With r2SCAN+rVV10, we obtain for GeTeSe in P21/m a theoretical bandgap in the monolayer limit of 0.17 eV and a theoretical monolayer band gap with spin-orbit coupling of 0.00 eV.